First-principles data

monolayer WS$_2$ contacted by Ti$_2$CCl$_2$ / r²SCAN+rVV10 / unrelaxed work of separation 0.298 J/m² / spacing 3.234 Å / work function of the contact 4.624 eV / change of vacuum level on adding the sheet 0.134 eV
Ta2VPt3 in Pmma / r2SCAN / sizes of spin moments (with spin-orbit coupling, V) 1.66 μB
Zn$_2$TeO$_5$ in C2/c / r²SCAN shifted to the HSE06 gap / refractive index at long wavelengths 1.96 / electronic permittivity 3.83 / refractive index at 589 nm 2.00 / birefringence at long wavelengths 0.049 / birefringence at 589 nm 0.046 / Abbe number 30
Ca$_2$Pt$_3$Ge$_5$ in Ibam / r2SCAN / mean Bader basin volume (Ca) 13.7 Å³ / mean Bader basin volume (Pt) 24.2 Å³ / mean Bader basin volume (Ge) 17.8 Å³
(010) CdZn$_2$S$_3$ surface in Cmc2$_1$ / r²SCAN+rVV10 / surface ionization energy 6.2 eV
V$_3$Al$_2$C$_2$N$_3$ in R3m / SevenNet-l3i5 (machine-learned potential) / lowest optical phonon at the zone centre (negative if imaginary) -84.58 cm⁻¹
V2RhIr in Amm2 / r2SCAN / largest spin moment within a sphere 0.37 μB / mean spin splitting in the top 1 eV of filled states 0.016 eV / mean spin splitting in the bottom 1 eV of empty states 0.026 eV / best other order less best altermagnet -0.6 meV per magnetic atom
LaAgSb$_2$ in P4/nmm / MS2 / volume 26 Å³ per atom
TaRu$_4$CN$_4$ in P3m1 / r2SCAN / density 10.33 g/cm³ / mean distance to the nearest neighbour 2.063 Å / lattice constant a 2.923 Å / lattice constant c 14.19 Å / mean distance from the Ru site to its 6 nearest neighbours 2.242 Å
BaMnSb$_2$ in I4/mmm / r²SCAN+rVV10 / bulk modulus 42 GPa
YAgCuTe$_3$ in P2$_1$/m / r²SCAN+rVV10 / states at the Fermi level 0.47 per eV per atom
Zr4S2Se5Te in P3m1, -0.75% biaxial strain in the (0001) plane / r²SCAN+rVV10 / computed band gap 0.0 eV